First-principles data

MS1 run on wurtzite BeO in P63mc, -3.6% uniaxial strain along [1-100], other dimensions held finished: electron effective mass = 0.61 m0
r²SCAN+rVV10 run on RaAu₂F₁₂ in P4̄m2 finished: electron effective mass = 1.60 m0